Calculated properties

r²SCAN run on AlB2-type TaB₂ finished: energy of formation = -0.7 eV/atom; vs lab value: formation enthalpy = -52 kcal/mol, or -0.752 eV/atom (AlB2 type, 298 K)
revTPSS run on AlIn₅N₄P₂ [R3] (remark: doubtful: it includes the strain energy of another functional's geometry) finished: energy of formation = 0.0 eV/atom
r2SCAN+rVV10 shifted to the HSE06 gap run on TaCuAg₂Te₄ [P4̄2m] finished: refractive index at 589 nm (across c) = 3.29, refractive index at 589 nm (along c) = 3.56
r²SCAN run on InGa2YSc2N6 [Amm2] finished: density = 5.278 g/cm³, mean distance to the nearest neighbour = 2.067 Å, lattice constant a = 4.654 Å, lattice constant b = 3.658 Å, lattice constant c = 19.11 Å, mean distance from Sc to its 5 nearest neighbours = 2.182 Å
HSE run on MgSrNBr [R3̄m] finished: calculated band gap = 3.1 eV
r²SCAN run on Zr₈C₂N [C2/m] finished: volume = 18 Å³/atom
HSE run on ordered Sn₀.₅Ge₀.₅O₂ [Pmmm] finished: lowest optical phonon at the zone centre (negative if imaginary) = 90.00 cm⁻¹
r2SCAN+rVV10 run on cubic TiN(100) on a PbFCl-type NdSF(001) substrate finished: shortest distance across = 2.94 Å, interface dipole = -1.66 eV
r²SCAN run on Cu₃Sr₂ (010) [Cmcm], outermost layer Sr, subsurface Cu finished: outer atoms move out from slab middle (Sr) = 0.02 Å
the Wannier-Mott model (on r2SCAN's masses and permittivity) run on Ba2BiNbO6 [R-3] finished: binding energy of the exciton by the Wannier-Mott model = 0.104 eV, radius of the exciton by the Wannier-Mott model = 12.6 Å
r2SCAN+rVV10 run on cubic BaSe(100) on a cubic SiC₂N₄(100) substrate finished: shortest distance across = 2.31 Å
r²SCAN run on HoHO [F4̄3m] finished: highest polar longitudinal frequency = 1231 cm-1
r2SCAN with spin–orbit coupling run on SrBa₃Si₂O₈ [P3̄m1], free holes finished: Seebeck coefficient at 600 K (doping 1e+18 per cm³) = 814 μV/K, Seebeck coefficient at 600 K (doping 1e+19 per cm³) = 616 μV/K, Seebeck coefficient at 600 K (doping 1e+20 per cm³) = 417 μV/K, Seebeck coefficient at 600 K (doping 1e+21 per cm³) = 220 μV/K
vdW-DF2 run on KFrBr₂ [R3̄m] finished: lowest optical phonon at the zone centre (negative if imaginary) = 53.03 cm⁻¹
r2SCAN with HSE06 band edges run on WCa₃O₆ [R3̄], C_O, 18f site at (0.03, 0.19, 0.4), most favorable growth conditions for the defect (remark: further charges may be stable) finished: formation energy with Fermi level at valence band top (charge -2) = 11.57 eV
r²SCAN run on YRhTeO6 [P-31c] finished: rms displacement along one axis at 0 K (Y) = 0.036 Å, rms displacement along one axis at 0 K (Rh) = 0.029 Å, rms displacement along one axis at 0 K (Te) = 0.028 Å, rms displacement along one axis at 0 K (O) = 0.053 Å